Calculated properties

According to DFT-r2SCAN, a dilute Cu solute in Mo2N (I4_1/amd, no. 141) (remark: it replaces Mo; with a chemical potential of 0.0 eV for the replaced atom) has a solution energy relative to the elemental solute of 0.85 eV.